Computed values

r²SCAN predicts that K2Na3NiO4 (Pmn21) has a total magnetic moment of 0.00 μB per formula unit.
HSE gives Ba12Ho7AlO24 (P-1) (remark: 4f moments left out) a magnetic moment of 0.00 μB per formula unit.
r²SCAN predicts that SmPtGe (Pnma) (remark: 4f moments left out) has a net moment per formula unit of 0.00 μB.
r²SCAN gives TlY2BiO7 (P21/c) a net moment m per formula unit of 0.00 μ_B.